Calculated properties

Cu2ZrSe3 (C2/m); HSE; magnetic moment per atom 0.00 μB per atom
SrPa2Se6 (strontium protactinium selenide) (#162); r2SCAN+rVV10; convex hull distance ΔE_hull 25 meV/atom; cohesive energy 5.21 eV/atom; density 5.89 g cm⁻³; formation energy with SOC -1.687 eV/atom
Sc-Rh-Ga compound ScRhGa2 (#63); r²SCAN; electric field gradient Vzz at Ga 4.84 ×10²¹ V/m²; quadrupole asymmetry parameter for gallium 0.03; unsigned quadrupole coupling constant (QCC) of Ga 20.0 MHz; highest Ga NQR frequency 10.0 MHz
TiSnGeO6 (#163); r²SCAN; Fröhlich coupling constant α for electrons 2.15; polaron binding energy E_pol (electron) 174 meV; electron polaron effective mass 1.6 mₑ; hole polaron coupling constant (Froehlich alpha) 3.79; binding energy of the hole polaron 325 meV; average ħω_LO 79 meV
MgCoNi3O8 (magnesium cobalt nickel oxide) (#166), +1.5% biaxial strain in the (11-20) plane; HISS (remark: doubtful: the cells may differ in a second way, such as a distortion that only some of them made, so their differences needn't come from the stated change); electronic density of states near the Fermi level (within about 0.4 eV) 0.320 states/eV per atom; E(ε) − E(0) -0.877 meV/atom; direction-averaged in-plane stress σip (positive for tension) 3.060 GPa
a-AlSiOxNy (Al:Si = 62:38, O:N = 57:43); r2SCAN+rVV10 (remark: a learned potential made the glass; this method failed its lab check; its conductivities tend to be low); kAF (T = 100 K) 0.503 W/m-K; kAF (T = 150 K) 0.796 W/m-K; kAF (T = 200 K) 1.02 W/m-K; kAF (T = 250 K) 1.18 W/m-K; kAF (T = 400 K) 1.46 W/m-K; kAF (T = 500 K) 1.55 W/m-K
SrIn2SnBr6 (strontium indium tin bromide) (#146); r2SCAN+rVV10; Br 4p PDOS per atom integrated over occupied states 5.5; centre of gravity of the occupied Br 4p states with respect to the top of the valence band -2.30 eV
TiNi3Al2 (P-3m1); r²SCAN; bulk elastic modulus 179 GPa